1. double perovskite Ba2InTaO6, (1 0 0) surface plane: band alignment in G0W0 (on r²SCAN's bands) (remark: from the mean of two faces 2.0 eV apart) surface ionisation energy by G0W0 6.38 eV, surface electron affinity by G0W0 -0.04 eV, margin for making hydrogen at pH 7 by G0W0 4.07 eV, margin for making oxygen at pH 7 by G0W0 1.12 eV, limiting margin for splitting neutral water by G0W0 at the most stable face 1.12 eV
2. NaPrTe2 (I4/mcm), (1 0 0) surface plane: band alignment in G0W0 (on r²SCAN's bands) (remark: the crystal distorts in a learned potential; 4f levels left out) surface ionisation energy by G0W0 6.01 eV, surface electron affinity by G0W0 at the most stable face 5.37 eV